{"compound": "NpTl9Te6", "space_group": "I4/m", "method": "r2SCAN+rVV10", "nearest-neighbour Np–Te distance [Å]": 3.15, "nearest-neighbour Tl–Te distance [Å]": 3.21}
{"compound": "SnZn2K4Ge", "space_group": "Amm2", "method": "r2SCAN meta-GGA", "⟨q_Bader⟩(K) [e]": 0.73, "⟨q_Bader⟩(Zn) [e]": -0.24, "⟨q_Bader⟩(Sn) [e]": -1.22, "⟨q_Bader⟩(Ge) [e]": -1.23}
{"compound": "AlAuSc2", "space_group": "P4/mmm", "method": "r2SCAN meta-GGA", "ε2 at 0.5 eV excluding the intraband (Drude) term": 30, "ε2 at 0.75 eV excluding the intraband (Drude) term": 26, "ε2 at 1 eV excluding the intraband (Drude) term": 30, "ε2 at 1.25 eV excluding the intraband (Drude) term": 24, "ε2 at 1.5 eV excluding the intraband (Drude) term": 23, "ε2 at 2 eV excluding the intraband (Drude) term": 18}
{"compound": "Ga4Cu8Y", "space_group": "I4/mmm", "method": "r2SCAN meta-GGA", "shortest Cu–Cu bond length [Å]": 2.46, "nearest-neighbour Cu–Ga distance [Å]": 2.47, "nearest-neighbour Y–Cu distance [Å]": 3.01}